Simulation summary

We ran r2SCAN meta-GGA on BaSr3Ti4O12 in P4/mmm and found that its band gap pressure coefficient is 11.4 meV/GPa, its calculated derivative of the band gap with respect to ln V is -2.14 eV and its bulk modulus under hydrostatic loading is 187 GPa.